Nd3UO6Cl3 (P63/m), at 600 K / r²SCAN / κ$_{lat}$ (a axis) 0.77 W m-1 K-1 / κ$_{lat}$ (b axis) 0.77 W m-1 K-1 / κ$_{lat}$ (c axis) 1.6 W m-1 K-1
Na$_{2}$LiAlSb$_{2}$ (Ibam, orthorhombic) / r2SCAN+rVV10 / m*$_{h}$,a 0.38 m0 / effective hole mass along the crystallographic c axis 0.38 m0 / b-axis hole mass m$_{h}$,b 1.6 m0
ZrTiAu (I4mm) / HSE / bulk modulus 137 GPa
Ca$_{4}$Ge$_{2}$S$_{3}$ (P6$_{3}$/mmc, hexagonal) / r2SCAN+rVV10 / E$_{form}$ -1.83 eV/atom
Pb$_{2}$SnTi$_{3}$O$_{9}$ (Cmmm, orthorhombic) / LAK / theoretical E$_{g}$^dir 1.803 eV
Sr$_{3}$Au$_{2}$Sn$_{4}$ (C2/m, monoclinic) / r²SCAN / bulk modulus 49 GPa
Ti$_{5}$Mn$_{4}$Co (P4/mmm, tetragonal) / r²SCAN / D$_{calc}$ 6.40 g/cm3
SrAl$_{2}$As$_{2}$ (R$\bar{3}$m, rhombohedral) / r2SCAN+rVV10 / density-of-states mass of conduction electrons 1.3 m0 / effective density of states for electrons at room temperature 3.6e+19 per cm³ / energy difference between the first and second conduction bands 0.58 eV / hole eff. mass 0.20 m0 / valence band DOS mass 0.27 m0 / effective DOS N$_{v}$ (T = 300 K) 3.4e+18 per cm³
CoNi6Rh (P4/mmm) / r²SCAN / magnetisation μ$_{0M}$ 0.98 T / spin polarization P at the Fermi energy -68 %
PbMgS$_{2}$ (I$\bar{4}$2d, tetragonal) / SCAN+rVV10 / volume 27.7 Å³/atom
Cu$_{5}$In (P4/mmm, tetragonal) / r²SCAN / mean atoms-in-molecules (AIM) charge on Cu -0.05 e / mean atoms-in-molecules (AIM) charge on In 0.25 e
Y$_{2}$RhPd$_{3}$Ga$_{4}$ (P$\bar{4}$m2, tetragonal) / r²SCAN / EFG tensor eigenvalue V$_{zz}$ for Y 2.24 ×10²¹ V/m² / asymmetry parameter η of the Y EFG tensor 0.34 / EFG tensor eigenvalue V$_{zz}$ for Rh 1.70 ×10²¹ V/m² / asymmetry parameter η of the Rh EFG tensor 0.00